Q: What does PET-OMat-S (machine-learned potential) give for BiCuFe (space group P4/nmm, #129)?
A: The conventional cell volume (6 atoms) is 107.0 Å³.

Task: estimate the r2SCAN+rVV10 result for PdP2O6 (space group Pmna).
Answer: unit cell volume (Z = 2) 234.5 Å³

Task: estimate the MACE-MPA-0 (machine-learned potential) result for AlAs₃GaIn (space group C222₁, #20).
Answer: cell volume V 610.7 Å³ and number of formula units Z 4

Task: estimate the PBE+D3(BJ) result for ordered NbS₀.₅Se₁.₅ (space group P6̄m2, #187).
Answer: unit cell volume (12 atoms) 247.0 Å³